We ran r2SCAN + SOC on Pd2RhV (Pmmn) and found that its orbital magnetic moment of vanadium with spins along c is -0.001 Bohr magnetons and its orbital moment μ_L of V for spins parallel to the a axis is -0.006 Bohr magnetons.
We ran DFT (LDA) on NiCo3Zr2Si4 (P-4m2) and found that its elastic-constant Debye temperature T_D is 571.2 K.
When ZnCu2GeTeS3 (Cm) is calculated with r2SCAN shifted to the HSE06 gap, the refractive index in the long-wavelength limit is 2.91, the ε_inf is 8.46, the n(589 nm) is 3.21, the long-wavelength birefringence is 0.186, the Δn at 589 nm is 0.755 and the direct-transition absorption onset at α = 1 × 10⁴ cm⁻¹ is 1.27 eV.
We ran DFT-r2SCAN on NbWZn4 (F-43m) and found that its DOS(E_F) is 0.38 per eV per atom.